1. Sr₂MgTeO₆ (C2/m, #12), magnesium-on-strontium antisite defect: r2SCAN with HSE06 band edges trap level Et − Ev (0/+1) 0.76 eV, trap depth Ec − Et (0/+1) 3.82 eV, trap level Et − Ev (-2/0) 4.44 eV, trap depth Ec − Et (-2/0) 0.14 eV